Computed values

r²SCAN gives SrAgIn (space group Imm2) a bare intraband plasma frequency ħω_p of 3.46 eV, a minimum Drude plasma frequency over polarization directions of 2.53 eV, a lowest plasmon energy of 9.87 eV, a localised surface plasmon Q factor (−ε_1/ε_2) for 633 nm light of 0.35, a total solar absorptance of an opaque surface of 39 % and a T_lum (film thickness 10 nm) of 28 %.

r²SCAN gives Cu₅AuAl₂ (space group Pbam) a bare intraband plasma frequency ħω_p of 8.11 eV, a minimum Drude plasma frequency over polarization directions of 8.03 eV, a lowest plasmon energy of 16.20 eV, a localised surface plasmon Q factor (−ε_1/ε_2) for 633 nm light of 1.5, a total solar absorptance of an opaque surface of 23 % and a T_lum (film thickness 10 nm) of 42 %.

r²SCAN predicts that Ti2TaZn (space group P4/mmm) has a bare intraband plasma frequency ħω_p of 4.63 eV, a minimum Drude plasma frequency over polarization directions of 3.36 eV, a lowest plasmon energy of 17.19 eV, a total solar absorptance of an opaque surface of 41 %, a T_lum (film thickness 10 nm) of 24 % and a width of the hyperbolic region of 0.00 eV.

r²SCAN predicts that Ta₄NiSi (space group P4/mcc) has a bare intraband plasma frequency ħω_p of 2.56 eV, a minimum Drude plasma frequency over polarization directions of 2.11 eV, a lowest plasmon energy of 20.90 eV, a total solar absorptance of an opaque surface of 42 %, a T_lum (film thickness 10 nm) of 18 % and a width of the hyperbolic region of 0.00 eV.

r²SCAN gives Ca₂NiRhN₂ (space group Pmmm) a bare intraband plasma frequency ħω_p of 4.98 eV, a minimum Drude plasma frequency over polarization directions of 1.37 eV, a lowest plasmon energy of 7.65 eV, a localised surface plasmon Q factor (−ε_1/ε_2) for 633 nm light of 0.30 and a total solar absorptance of an opaque surface of 45 %.

r²SCAN predicts that NdCo₄B (space group P6/mmm) has a bare intraband plasma frequency ħω_p of 3.11 eV, a minimum Drude plasma frequency over polarization directions of 2.69 eV, a lowest plasmon energy of 14.85 eV, a localised surface plasmon Q factor (−ε_1/ε_2) for 633 nm light of 0.14, a total solar absorptance of an opaque surface of 39 % and a T_lum (film thickness 10 nm) of 21 %.

r²SCAN+rVV10 predicts that Sn₂TaS₂ (space group P6₃/mmc) has a bare intraband plasma frequency ħω_p of 4.43 eV, a minimum Drude plasma frequency over polarization directions of 0.71 eV, a lowest plasmon energy of 11.14 eV, a localised surface plasmon Q factor (−ε_1/ε_2) for 633 nm light of 0.39 and a total solar absorptance of an opaque surface of 38 %.

r²SCAN gives Ba₅Al₅Sn (space group P6̄m2) a bare intraband plasma frequency ħω_p of 2.26 eV, a minimum Drude plasma frequency over polarization directions of 2.05 eV, a lowest plasmon energy of 10.07 eV, a total solar absorptance of an opaque surface of 49 %, a T_lum (film thickness 10 nm) of 28 % and a width of the hyperbolic region of 0.00 eV.